DFT results

We ran PBEsol on La5AcIn2 [P4/mmm] and found that its volume of the conventional unit cell (8 atoms) is 252.0 Å³.
When Rb2SbSiF9 [R3m] is calculated with r2SCAN, the volume of the conventional unit cell (hexagonal axes) is 601.4 Å³ and the number of atoms in the cell is 39.
When ordered Sr$_{0.5}$Ca$_{0.5}$TiO$_{3}$ [R3, no. 146] is calculated with MACE-MPA-0 (machine-learned potential), the unit cell volume (hexagonal axes, 30 atoms) is 389.1 Å³.
We ran r2SCAN on Ga$_{2}$Pd$_{3}$Sc [P6$_{3}$/mmc, no. 194] and found that its conventional cell volume is 190.9 Å³ and its number of atoms in the cell is 12.
We ran LDA on IrHfLiSi [F-43m, no. 216] and found that its unit cell volume (16 atoms) is 224.8 Å³.
When Ni3RhO6 [R-3] is calculated with r2SCAN+U, the unit cell volume (hexagonal axes, Z = 6) is 612.6 Å³ and the volume per atom is 10.21 Å³.
We ran r2SCAN on Zn4In4Ga3Ge [P1] and found that its unit-cell volume is 238.4 Å³ and its number of formula units Z is 1.
When PdNiCs$_{2}$F$_{6}$ [P-3m1, no. 164] is calculated with r2SCAN+U, the volume of the unit cell (20 atoms) is 336.8 Å³.
When In$_{2}$ZnZr [P4/mmm, no. 123] is calculated with HSE06, the volume of the conventional unit cell is 80.31 Å³ and the number of atoms in the cell is 4.
We ran r2SCAN+U on FeSrTeO$_{6}$ [P-31c, no. 163] and found that its unit cell volume (Z = 2) is 247.7 Å³.
We ran r2SCAN on NaGaP [C2/m] and found that its volume of the unit cell is 256.1 Å³ and its number of atoms in the cell is 12.
When ordered Ba$_{0.25}$Ca$_{0.75}$O [Pm-3m, no. 221] is calculated with r2SCAN, the unit cell volume is 128.6 Å³ and the number of atoms in the cell is 8.
We ran r2SCAN+rVV10 on Ge$_{3}$Te$_{4}$ [C2/m, no. 12] and found that its cell volume V (14 atoms) is 386.7 Å³ and its volume per atom is 27.62 Å³.
We ran r2SCAN on CuPt$_{14}$W [P4/mmm, no. 123] and found that its cell volume (Z = 1) is 241.3 Å³ and its volume per atom is 15.08 Å³.
We ran optB88-vdW on Al$_{3}$CoPt$_{2}$ [P4/mmm, no. 123] and found that its unit-cell volume (6 atoms) is 83.13 Å³ and its volume per atom is 13.86 Å³.
We ran PET-OMat-S (machine-learned potential) on Ni$_{3}$Pd [I4/mmm, no. 139] and found that its volume of the unit cell is 192.0 Å³ and its number of formula units Z is 4.
We ran PBE+D3 on Al$_{2}$AsSb [P-4m2, no. 115] and found that its unit-cell volume is 105.2 Å³ and its number of formula units Z is 1.
We ran PBE on AuNa$_{3}$O [Pm-3m, no. 221] and found that its unit cell volume is 98.35 Å³ and its number of formula units Z is 1.
We ran PBEsol on half-Heusler SnAuSc [F-43m, no. 216] and found that its conventional cell volume (Z = 4) is 263.9 Å³.
We ran HSE06 on MoVN$_{2}$ [P312, no. 149] and found that its unit cell volume is 108.9 Å³, its number of atoms in the cell is 12 and its volume per atom is 9.075 Å³.
When Ti2Nb3CN4 [Immm] is calculated with PET-OMAD-S (machine-learned potential), the unit cell volume is 203.1 Å³, the number of atoms in the cell is 20 and the volume per atom is 10.16 Å³.
We ran r2SCAN+SOC on RuNb$_{7}$ [I4/mmm, no. 139] and found that its cell volume V (16 atoms) is 277.1 Å³.
When CeB$_{2}$C [R-3m, no. 166] is calculated with r2SCAN, the unit-cell volume (hexagonal axes) is 428.8 Å³ and the number of formula units Z is 9.
When RbBC [P6$_{3}$/mmc, no. 194] is calculated with vdW-DF3-opt1, the cell volume is 75.67 Å³, the number of atoms in the cell is 6 and the volume per atom is 12.61 Å³.